Calculated properties

Sn<sub>3</sub>Te(2 1 0) (P4/mmm)
functional: r²SCAN+rVV10
vacuum work function: 4.2 eV